DFT results

| Formula | Symmetry | System | Theory | Remark | Result | experimental value |
|---|---|---|---|---|---|---|
| Te2S3 | C2, No. 5 | - | r2SCAN+rVV10 | - | calculated band-gap energy 0.90 eV | - |
| copper (Cu) | - | - | revPBE | - | sound velocity, longitudinal 4.74 km s⁻¹; transverse sound speed cT 2.37 km s⁻¹; Debye temperature 337 K | longitudinal speed of sound = 5 km/s (298 K), transverse speed of sound = 2.27 km/s (298 K), Debye temperature = 315 K (fcc, 298 K) |
| tetragonal CuAl2(110)/tetragonal Fe2B(211) interface | - | - | r2SCAN+rVV10 | - | work of separation per unit area 3.08 J/m2; shortest film–substrate distance 2.24 Å; work function of the film minus that of the substrate -0.24 eV | - |
| BaY2PdO5 | P4/mbm, No. 127 | at a temperature of 300 K | r2SCAN | - | κL ∥ a (within one 100 nm grain) 2.5 W/m·K; grain-interior phonon thermal conductivity parallel to b at 100 nm grain size 2.5 W/m·K; single-grain lattice thermal conductivity κl (c axis, 100 nm grain) 3.2 W/m·K | - |
| ScPaMoO6 | P-31c, No. 163 | - | r2SCAN | - | energy width of the spin-wave spectrum 23 meV | - |
| Tm3AuO6 | P-1, No. 2 | - | r2SCAN | - | average net Bader charge per Tm atom 2.20 e; average net Bader charge per Au atom 1.13 e; average net Bader charge per O atom -1.29 e | - |
| Ti3Sn | Pm-3m, No. 221 | -1.2% (110) biaxial strain | PBEsol | - | average DOS within approximately ±0.2 eV of the Fermi level 1.446 states/eV per atom; strain energy per atom 3.844 meV/atom; ⟨σ∥⟩ (tension positive) -2.975 GPa | - |
| germanium difluoride (GeF2) | Pnma, No. 62 | - | r2SCAN+rVV10 | - | formation energy -2.19 eV/atom | GeF2 (P212121): formation enthalpy = -157.35 kcal/mol (298 K) |
| Pr2(C2O4)3·6H2O | P-1 | - | r2SCAN+rVV10 | - | conduction-band density-of-states effective mass 13 m₀; effective density of states for electrons at T = 300 K 1.1e+21 cm^-3; gap to the next-higher conduction band 0.14 eV; effective hole mass 4.4 m₀; hole density-of-states effective mass 8.5 m₀; NV (300 K) 6.2e+20 cm^-3 | - |
| Pd2AuGa4 | C2/m, No. 12 | - | r2SCAN | - | palladium 4d density of states at the Fermi energy per eV per palladium atom 0.17; gold 5d density of states at the Fermi energy per eV per gold atom 0.072; gallium 4s density of states at the Fermi energy per eV per gallium atom 0.077; gallium 4p density of states at the Fermi energy per eV per gallium atom 0.35 | - |
| Y2MnS4 | Cmc21, No. 36 | (130) slab, S termination above Y and S, from the bulk band edges | r2SCAN | - | CBM depth below vacuum 3.59 eV | - |
| Sn12PoS23 | P1, No. 1 | - | HSE06+D3 | - | net magnetization 0.00 Bohr magnetons per atom | - |
| LiPN2 | I-42d | carriers: holes | a thermal average over PBEsol's bands (fitted to HSE06's) | - | HSE06 hole conductivity mass m*_cond 1.254 m₀ | - |
| MgZn3Te4 | P-4m2 | - | PBEsol | - | lowest zone-centre optic mode frequency (negative when imaginary) 40.37 1/cm | - |
| Nb2W2CN3 | Pm, No. 6 | - | PBEsol+DMFT | - | max. long-lived d moment (PM state) 0.074 μ_B; maximum short-time (τ = 0) d-shell moment 1.599 μ_B; quasiparticle mass renormalization 1.030 | - |
| spinel Yb2CdSe4 | - | - | HSE06 | - | highest Yb on-site moment magnitude within atom-centered spheres 0.97 μ_B | - |
| orthorhombic TiSi(110)/tetragonal V3B2(110) interface | - | - | r2SCAN+rVV10 | - | work of separation per unit area 4.24 J/m2; shortest film–substrate distance 2.07 Å; work function of the film minus that of the substrate -1.23 eV | - |
| ordered Ga2Sb1.5As3.5 | R3, No. 146 | at the lattice parameters of Ga4Al3As7 | HSE06 | - | calculated band-gap energy 0.00 eV | - |
| Sc3Pd4Zn2 | C2/m, No. 12 | - | r2SCAN | - | formation energy -0.77 eV/atom | - |
| rock-salt rubidium chloride | Fm-3m, No. 225 | - | BEEF-vdW | - | calculated band-gap energy 4.85 eV | band gap = 8.2 eV (rocksalt, 80 K, direct, Γ15(3/2)-Γ1 interband threshold, optical absorption) |
| Li2ZnSnSe4 | Pc, No. 7 | N_Se defect, Wyck. 2a, frac. coords. 0.12 0.18 0.5 | r2SCAN with HSE06 band edges | further charges may be stable | (−/0) level relative to the valence band maximum 0.88 eV; (−/0) level's depth below the conduction band minimum 1.69 eV | - |
| PtSeS/Mo0.75W0.25Te2 heterobilayer | - | - | r2SCAN+rVV10 | - | interlayer binding energy 16.1 meV Å⁻²; interlayer spacing 3.58 Å; interface dipole 0.215 eV | - |
| CrB-type NiB(010)/orthorhombic Ba2ZnAs2(010) interface | - | - | r2SCAN+rVV10 | - | shortest film–substrate distance 2.57 Å; interface dipole 2.71 eV | - |
| Mg4IrPtSi2 | P-6m2, No. 187 | - | r2SCAN | - | NN Ir–Si separation 2.44 Å; NN Pt–Si separation 2.44 Å; distance between nearest magnesium atoms 2.78 Å; NN Mg–Pt separation 2.84 Å | - |
| Ba3Lu2O5S | P4/mmm, No. 123 | - | r2SCAN shifted to the HSE06 gap | - | zero-frequency electronic refractive index 2.05; high-frequency dielectric constant 4.19; n(589 nm) 2.10; long-wavelength birefringence 0.036; birefringence (λ = 589 nm) 0.043; Vd 27 | - |
| CaMg2WN4 | Pmn21, No. 31 | - | r2SCAN | - | centre wavenumber of the strongest Raman band 916 1/cm; strongest Raman peak area as % of total spectral area 39; Raman efficiency (strongest line) 230 ×10⁻⁹ per cm per sr; Raman efficiency (total) 580 ×10⁻⁹ per cm per sr; Tr(ε∞)/3 4.64 | - |
| LaCu6Si2 | P4/mmm, No. 123 | - | r2SCAN | - | mean atomic volume 14.6 Å³ per atom | - |
| Ti2PdZn3 | Cmmm | - | r2SCAN | - | ωp 3.25 eV; Fermi velocity vF (rms) 3.83 ×10⁵ m/s; ρ0 × λ 18.7 ×10⁻¹⁶ Ω m²; minimum plasma energy ħω_p 2.52 eV; maximum plasma energy ħω_p 4.17 eV; ρλ along the most favorable axis 11.7 ×10⁻¹⁶ Ω m² | - |
| Sr6CdZr(BO3)6 | R-3 | - | r2SCAN | - | static k value 12.1 | - |
| ScCoH3 | Cmcm, No. 63 | - | r2SCAN | - | scandium electric field gradient (Vzz) -1.76 ×10²¹ V/m²; Sc quadrupolar asymmetry parameter ηQ 0.38; modulus of the scandium nuclear quadrupole coupling e²Qq/h 9.36 MHz; highest Sc NQR frequency 1.98 MHz; cobalt electric field gradient (Vzz) 2.25 ×10²¹ V/m²; Co quadrupolar asymmetry parameter ηQ 0.57 | - |
| Zr3Ni8Au | P3m1, No. 156 | - | r2SCAN | - | average net Bader charge per Zr atom 1.58 e; average net Bader charge per Ni atom -0.49 e; average net Bader charge per Au atom -0.83 e | - |
| HfTaNb | I4mm, No. 107 | - | r2SCAN | - | average DOS within approximately ±0.2 eV of the Fermi level 1.290 states/eV per atom; ⟨vF⟩ 3.870 10⁵ m/s; ħω_p (directional average) 5.696 eV; in-plane Drude plasma frequency 6.187 eV; ħω_p,c 4.556 eV; orientation-averaged ρλ product 6.908 10⁻¹⁶ Ω m² | - |